Calculated properties

Crystal  Functional  Result
film of Fm-3m NaCl (100) on P2<sub>1</sub>/c Ca<sub>3</sub>WO<sub>6</sub> (001)  r²SCAN+rVV10 with HSE06 band edges  valence band offset E<sub>v</sub>(NaCl) − E<sub>v</sub>(Ca<sub>3</sub>WO<sub>6</sub>) -0.90 eV; conduction band offset E<sub>c</sub>(NaCl) − E<sub>c</sub>(Ca<sub>3</sub>WO<sub>6</sub>) 1.17 eV
film of R3m InSe (0001) on P-3m1 HfS<sub>2</sub> (0001)  r²SCAN+rVV10 with HSE06 band edges  valence band offset E<sub>v</sub>(InSe) − E<sub>v</sub>(HfS<sub>2</sub>) 1.06 eV; conduction band offset E<sub>c</sub>(InSe) − E<sub>c</sub>(HfS<sub>2</sub>) 0.335 eV